First-principles data

Al1 V1 (space group Cmmm) / r²SCAN / resistivity–mean free path product along the worst axis 34.5 ×10⁻¹⁶ Ω m²